RS-DDH run on Sr2CaPbTe4 (space group P2/m), uniaxial [001] strain of +1.5% finished: computed band gap = 2.9 eV
r2SCAN run on double perovskite Sr2MgReO6 finished: field gradient Vzz (Sr) = -2.03 ×10²¹ V/m², field gradient's asymmetry (Sr) = 0.00, quadrupole coupling size (Sr) = 15.0 MHz, highest NQR line (Sr) = 2.50 MHz, field gradient Vzz (Mg) = 0.07 ×10²¹ V/m², field gradient's asymmetry (Mg) = 0.00